According to HSE06, a Vac_Ag center in tetragonal Ag2AlBS4 (space group I-4) (2c site (0, 0.5, 0.25)) has a (0/-) acceptor level above the valence band of 0.18 eV and a (0/-) acceptor level below the conduction band of 3.05 eV. At the r²SCAN level, the Sn_Si–Au_Si complex in Si (remark: at or just beyond a band edge in HSE06) shows a (2+/+) double donor level above the valence band of -0.15 eV. According to HSE06, a H_i center in melt-quenched amorphous Ga2O3 (mean of the individual site values) (remark: this method failed its lab check; a learned potential made the glass; often metastable) has a (+/-) transition level above the valence band of 3.88 eV and a (+/-) transition level below the conduction band of -0.13 eV. According to DD-RSH-CAM, S vacancy in SbPS4 (space group P-1) (site 2i at 0.2 0.87 0.75) (remark: further charges may be stable) has a (2+/0) transition level above the valence band of 0.81 eV, a (2+/0) transition level below the conduction band of 2.40 eV, a (0/-) acceptor level above the valence band of 2.62 eV, a (0/-) acceptor level below the conduction band of 0.59 eV, a (-/2-) double acceptor level above the valence band of 2.85 eV and a (-/2-) double acceptor level below the conduction band of 0.36 eV. According to r2SCAN with HSE06 band edges, a Cl_O center in tetragonal Ca2Ge7O16 (space group P-4b2) (Wyckoff 8i, at 0.07 0.86 0.34 in direct coordinates) has a (+/-) transition level above the valence band of 4.13 eV. At the DD-RSH-CAM level, a Li_Te center in orthorhombic LiVO2(TeO3) (space group P2_12_12_1) shows a (+/-) transition level above the valence band of 2.34 eV, a (+/-) transition level below the conduction band of 2.90 eV, a (-/3-) transition level above the valence band of 2.82 eV and a (-/3-) transition level below the conduction band of 2.42 eV. According to r2SCAN with HSE06 band edges, a F_S center in trigonal MgZn4S5 (space group P3m1) (crystallographic site 1a located at 0, 0, 0.13) (remark: further charges may be stable) has a (+/-) transition level above the valence band of 2.56 eV and a (+/-) transition level below the conduction band of 0.89 eV. According to HSE06, a Ge_B center in tetragonal Ca2SiB2O7 (space group P-42_1m) has a (+/-) transition level above the valence band of 4.41 eV, a (+/-) transition level below the conduction band of 3.32 eV, a (-/3-) transition level above the valence band of 6.07 eV and a (-/3-) transition level below the conduction band of 1.66 eV. According to r2SCAN+rVV10 with HSE06 band edges, a Ca_La center in orthorhombic La2MgZnTe5 (space group Cmc2_1) (crystallographic site 4a located at 0, 0.11, 0) has a (0/-) acceptor level above the valence band of 0.02 eV and a (0/-) acceptor level below the conduction band of 1.36 eV. According to r2SCAN with HSE06 band edges, interstitial H in ZrGeO4 (space group I41/a) has a (+/-) transition level above the valence band of 4.38 eV and a (+/-) transition level below the conduction band of 1.40 eV. At the HSE06 level, a C_O center in celestine (SrSO4) (space group Pnma) (4c site (0.41, 0.25, 0.91)) shows a (2+/0) transition level above the valence band of 2.94 eV, a (2+/0) transition level below the conduction band of 5.15 eV, a (0/-) acceptor level above the valence band of 4.69 eV, a (0/-) acceptor level below the conduction band of 3.41 eV, a (-/2-) double acceptor level above the valence band of 4.76 eV and a (-/2-) double acceptor level below the conduction band of 3.34 eV. At the r2SCAN with HSE06 band edges level, Cu vacancy in LiCuCO3 (space group P21/c) (remark: further charges may be stable) shows a (0/-) acceptor level above the valence band of 1.01 eV and a (0/-) acceptor level below the conduction band of 2.55 eV.